Within DFT-r2SCAN, the (001) Al9Mn3Y2Ca4 surface (P-3m1, No. 164) is found to have a surface formation energy of 1.00 J/m².

the (102) AlAg2BSe4 surface (I-4, No. 82) was studied in r²SCAN+rVV10, where its surface formation energy equals 0.52 J/m².

Within DFT-r2SCAN, the (112) surface of LiSO3Cl (C2/m) is found to have a surface formation energy of 0.08 J/m².

A (001) slab of pavonite (Bi3AgS5) was studied in r²SCAN+rVV10, where its surface formation energy equals 0.52 J/m².

the (110) GaHg2AgTe4 surface (I-42m, No. 121) was studied in r²SCAN+rVV10, where its surface formation energy equals 0.33 J/m².

the (10-11) Al9NiCa surface (P63/mmc, No. 194) (top layer Al, then Al and 4 Al) was studied in DFT-r2SCAN, where its surface formation energy equals 0.93 J/m².

the (10-10) Bi12Au12Ba11 surface (P6322, No. 182) was studied in DFT-r2SCAN, where its surface formation energy equals 0.56 J/m².

Within DFT-r2SCAN, the (102) surface of chalcopyrite CuGaSe2 (I-42d) is found to have a surface formation energy of 0.48 J/m².